DFT results

HSE06 gives zinc cyanamide (#122) a volume of the conventional unit cell (16 atoms) of 121.4 Å³.
LDA gives BaAgAs (P63/mmc) a volume of the conventional unit cell (Z = 2) of 155.1 Å³.
PBEsol gives TiMoGe (#189) a volume of the conventional unit cell of 138.5 Å³ and a number of formula units Z of 3.
PBE gives LaYSc₂O₆ (#123) a volume of the conventional unit cell (Z = 1) of 132.6 Å³ and a volume per atom of 13.26 Å³.
GFN1-xTB (tight binding) gives CaIrO3-type Ga2O3 (Cmcm) a volume of the conventional unit cell (20 atoms) of 205.7 Å³.
r2SCAN+rVV10 gives InSb3S6 (Cmc21) a volume of the conventional unit cell of 1044 Å³ and a number of formula units Z of 4.
PBEsol gives cesium arsenate (#44) a volume of the conventional unit cell (16 atoms) of 376.2 Å³.
PBEsol predicts that AgCuAl₂S₄ (#121) has a volume of the conventional unit cell (Z = 2) of 308.7 Å³.
optB88-vdW predicts that B2 SiRu has a volume of the conventional unit cell of 25.70 Å³, a number of atoms in the cell of 2 and a volume per atom of 12.85 Å³.
r²SCAN gives Hf₃Mo₃Ge₂As (#189) a volume of the conventional unit cell of 152.8 Å³ and a number of formula units Z of 1.
PBE gives Cs₃Rh₆Pb₁₀ (#166) a volume of the conventional unit cell (hexagonal axes, 57 atoms) of 2043 Å³.
rev-vdW-DF2 predicts that ZrIBr (#31) has a volume of the conventional unit cell (Z = 4) of 343.1 Å³.